- C8H12CuN2O8S2 (space group P2_1/c): r2SCAN+rVV10 energy above hull 172 meV/atom, cohesive energy 4.60 eV/atom, density 2.03 g/cm³